First-principles data

Li3Ni2N2 in Pmm2, #25 by r2SCAN => cell volume (Z = 1) 84.21 Å³
V14RuAs in Pm-3m, #221 by r2SCAN => cell volume 211.7 Å³, number of atoms in the cell 16
BaSr3O4 in Pm-3m by MACE-MPA-0 (machine-learned potential) => cell volume 149.9 Å³, number of formula units Z 1, volume per atom 18.73 Å³
SnGeO4 in C2 by PBE+D3 => cell volume 446.0 Å³, number of atoms in the cell 24
WAl2B2 in Imm2 by MACE-MPA-0 (machine-learned potential) => cell volume 124.3 Å³, number of formula units Z 2, volume per atom 12.43 Å³
Cd2NF in R-3m by PET-OMat-S (machine-learned potential) => cell volume (hexagonal axes) 183.0 Å³, number of formula units Z 3
Rb2NiMnCl6 in P4/mmm, #123 by r²SCAN+U => cell volume 244.1 Å³, number of formula units Z 1, volume per atom 24.41 Å³
Th3Tc3Ga8 in Immm, #71 by r2SCAN => cell volume 528.1 Å³, number of atoms in the cell 28
spinel ZnGa2O4 by r2SCAN => cell volume (Z = 8) 577.6 Å³
Cd3HgSe2STe in Cm by SOGGA11 => cell volume 520.2 Å³, number of atoms in the cell 16
Ag4SnGe3P4H12I8Br4 in P1, #1 by HSEsol => cell volume (36 atoms) 894.2 Å³, volume per atom 24.84 Å³
SnSTe in P3m1 by vdW-DF-cx => cell volume 161.7 Å³, number of atoms in the cell 6
wurtzite InSb in P63mc, #186 by rSCAN => cell volume 141.1 Å³, number of formula units Z 2
MgO in P63/m, #176 by PET-OMAD-S (machine-learned potential) => cell volume 172.5 Å³, number of atoms in the cell 12, volume per atom 14.37 Å³
Zr2InS in R3m, #160 by PET-MAD-S 1.6 (machine-learned potential) (remark: doubtful: it relaxed to a cell whose proportions differ from the given one's by over 8%) => cell volume (hexagonal axes, 12 atoms) 247.0 Å³
Mo2Mn4GaAl in R-3m, #166 by r2SCAN => cell volume (hexagonal axes, 24 atoms) 345.8 Å³
KAsF4 in C2 by r²SCAN+D3(BJ)-ATM => cell volume 200.0 Å³, number of formula units Z 2
Sr2IrSiC6 in P-6m2, #187 by PBEsol => cell volume 145.4 Å³, number of formula units Z 1
Sc4MgCdS8 in F-43m by PET-OMat-S (machine-learned potential) => cell volume 1249 Å³, number of atoms in the cell 56, volume per atom 22.30 Å³
SrCaSn2O6 in P4/mmm by SevenNet-0 (machine-learned potential) => cell volume 136.7 Å³, number of atoms in the cell 10
In2Sb2Te3 in R-3m by rev-vdW-DF2 => cell volume (hexagonal axes, Z = 3) 651.4 Å³
La4CuTe3 in P2/c, #13 by r²SCAN+rVV10 => cell volume (16 atoms) 520.0 Å³
Zr3Sn in Pmmn, #59 by r2SCAN => cell volume 179.4 Å³, number of formula units Z 2
FeVO4-IV by SevenNet-l3i5 (machine-learned potential) => cell volume (Z = 2) 123.9 Å³